r2SCAN meta-GGA predicts that tetragonal Hf$_2$La$_2$O$_5$S$_2$ (I4/mmm) has an elastic constant (C11) of 240 GPa, an elastic constant (C12) of 74.8 GPa, an elastic constant (C13) of 92.5 GPa, an elastic constant (C33) of 182 GPa, an elastic constant (C44) of 39.4 GPa and an elastic constant (C66) of 91.0 GPa. r2SCAN meta-GGA predicts that orthorhombic Ir$_5$Ni$_5$La$_2$ (Pmmm) has an elastic constant (C11) of 343 GPa, an elastic constant (C12) of 146 GPa, an elastic constant (C13) of 125 GPa, an elastic constant (C22) of 322 GPa, an elastic constant (C23) of 155 GPa and an elastic constant (C33) of 300 GPa. r2SCAN meta-GGA predicts that monoclinic Zn$_2$Au$_6$Pd (C2/m) has an elastic constant (C46) of 7.2 GPa. r2SCAN meta-GGA gives TiNiSi-type AlPdTb an elastic constant (C44) of 61.1 GPa, an elastic constant (C55) of 22.9 GPa and an elastic constant (C66) of 30.4 GPa. r2SCAN meta-GGA gives cubic Co$_3$Mo$_3$N (Fd$\bar{3}$m) an elastic constant (C11) of 419 GPa, an elastic constant (C12) of 176 GPa and an elastic constant (C44) of 97.3 GPa. r2SCAN meta-GGA gives monoclinic CaK$_3$HAs$_2$O$_8$ (C2/m) an elastic constant (C11) of 107 GPa, an elastic constant (C12) of 29.3 GPa, an elastic constant (C13) of 36.1 GPa, an elastic constant (C22) of 105 GPa, an elastic constant (C23) of 20.6 GPa and an elastic constant (C33) of 94.8 GPa. r2SCAN+rVV10 predicts that tetragonal Bi$_2$Sc$_2$Ba$_2$P (I4/mmm) has an elastic constant (C11) of 116 GPa, an elastic constant (C12) of 23.7 GPa, an elastic constant (C13) of 10.9 GPa, an elastic constant (C33) of 82.4 GPa, an elastic constant (C44) of 13.8 GPa and an elastic constant (C66) of 35.9 GPa. r2SCAN+rVV10 gives triclinic C$_8$H$_{12}$N$_2$O$_3$ (P$\bar{1}$) an elastic constant (C11) of 20.6 GPa, an elastic constant (C12) of 5.4 GPa, an elastic constant (C13) of 12.0 GPa, an elastic constant (C22) of 22.3 GPa, an elastic constant (C23) of 15.4 GPa and an elastic constant (C33) of 27.3 GPa. r2SCAN meta-GGA gives spinel magnesium orthogermanate an elastic constant (C11) of 295 GPa, an elastic constant (C12) of 118 GPa and an elastic constant (C44) of 126 GPa. Experiment gives it a C11 of 300 GPa (spinel, single crystal, 298 K), a C12 of 118 GPa (spinel, single crystal, 298 K) and a C44 of 126 GPa (spinel, single crystal, 298 K). r2SCAN meta-GGA gives tetragonal Zn$_3$Au$_4$AgCa$_2$ (P$\bar{4}$m2) (remark: elastically unstable) an elastic constant (C11) of 71.8 GPa, an elastic constant (C12) of 79.7 GPa, an elastic constant (C13) of 78.1 GPa, an elastic constant (C33) of 126 GPa, an elastic constant (C44) of 15.0 GPa and an elastic constant (C66) of 19.4 GPa. r2SCAN meta-GGA predicts that monoclinic Au$_2$Y$_6$Se$_3$S (C2/m) has an elastic constant (C11) of 150 GPa, an elastic constant (C12) of 34.6 GPa, an elastic constant (C13) of 46.7 GPa, an elastic constant (C22) of 130 GPa, an elastic constant (C23) of 69.6 GPa and an elastic constant (C33) of 107 GPa. r2SCAN meta-GGA predicts that SrSi(BO3)2 (R-3) has an elastic constant (C15) of -29.4 GPa. r2SCAN meta-GGA predicts that tetragonal Zn$_5$NiTi (P4/mmm) has an elastic constant (C11) of 204 GPa, an elastic constant (C12) of 29.7 GPa, an elastic constant (C13) of 94.9 GPa, an elastic constant (C33) of 155 GPa, an elastic constant (C44) of 80.9 GPa and an elastic constant (C66) of 36.0 GPa. r2SCAN meta-GGA predicts that Y2AgSi (Amm2) has an elastic constant (C11) of 131 GPa, an elastic constant (C12) of 60.3 GPa, an elastic constant (C13) of 52.8 GPa, an elastic constant (C22) of 116 GPa, an elastic constant (C23) of 43.1 GPa and an elastic constant (C33) of 140 GPa. r2SCAN meta-GGA gives α-lithium aluminate (R$\bar{3}$m) an elastic constant (C11) of 441 GPa, an elastic constant (C12) of 92.9 GPa, an elastic constant (C13) of 29.5 GPa, an elastic constant (C33) of 274 GPa, an elastic constant (C44) of 69.9 GPa and an elastic constant (C14) of -28.1 GPa. r2SCAN meta-GGA predicts that rhombohedral CsSn$_2$As$_3$O$_{12}$ (R$\bar{3}$c) has an elastic constant (C11) of 132 GPa, an elastic constant (C12) of 61.6 GPa, an elastic constant (C13) of 89.0 GPa, an elastic constant (C33) of 198 GPa, an elastic constant (C44) of 61.8 GPa and an elastic constant (C14) of -8.6 GPa. r2SCAN meta-GGA predicts that tetragonal Pt$_6$NbMg (P4/mmm) has an elastic constant (C11) of 335 GPa, an elastic constant (C12) of 180 GPa, an elastic constant (C13) of 186 GPa, an elastic constant (C33) of 329 GPa, an elastic constant (C44) of 126 GPa and an elastic constant (C66) of 124 GPa. r2SCAN meta-GGA predicts that monoclinic Pd$_2$Ni$_2$Zr$_2$HfSb$_4$ (Pm) has an elastic constant (C44) of 46.0 GPa, an elastic constant (C66) of 46.7 GPa and an elastic constant (C46) of -2.7 GPa. r2SCAN meta-GGA gives V4Pd (Fmmm) an elastic constant (C11) of 249 GPa, an elastic constant (C12) of 154 GPa, an elastic constant (C13) of 179 GPa, an elastic constant (C22) of 291 GPa, an elastic constant (C23) of 154 GPa and an elastic constant (C33) of 280 GPa. r2SCAN meta-GGA gives orthorhombic AlNa$_3$P$_2$ (Ibam) an elastic constant (C11) of 36.4 GPa, an elastic constant (C12) of 23.4 GPa, an elastic constant (C13) of 14.8 GPa, an elastic constant (C22) of 60.9 GPa, an elastic constant (C23) of 23.8 GPa and an elastic constant (C33) of 56.8 GPa. r2SCAN meta-GGA predicts that Zr8Co2Ni (C2/m) has an elastic constant (C44) of 44.6 GPa, an elastic constant (C55) of 31.4 GPa, an elastic constant (C66) of 48.2 GPa, an elastic constant (C15) of -3.1 GPa, an elastic constant (C25) of -1.1 GPa and an elastic constant (C35) of -6.1 GPa. r2SCAN+rVV10 predicts that monoclinic Sb$_2$As (C2/m) has an elastic constant (C11) of 108 GPa, an elastic constant (C12) of 70.8 GPa, an elastic constant (C13) of -4.9 GPa, an elastic constant (C22) of 104 GPa, an elastic constant (C23) of -2.8 GPa and an elastic constant (C33) of 89.0 GPa. r2SCAN+rVV10 gives monoclinic TaSbSe$_4$ (C2/m) an elastic constant (C11) of 41.6 GPa, an elastic constant (C12) of 9.2 GPa, an elastic constant (C13) of 28.7 GPa, an elastic constant (C22) of 104 GPa, an elastic constant (C23) of 24.9 GPa and an elastic constant (C33) of 87.5 GPa. r2SCAN+rVV10 gives monoclinic YCl$_4$ (C2/m) an elastic constant (C11) of 29.2 GPa, an elastic constant (C12) of 15.6 GPa, an elastic constant (C13) of 7.0 GPa, an elastic constant (C22) of 23.3 GPa, an elastic constant (C23) of 7.3 GPa and an elastic constant (C33) of 6.0 GPa.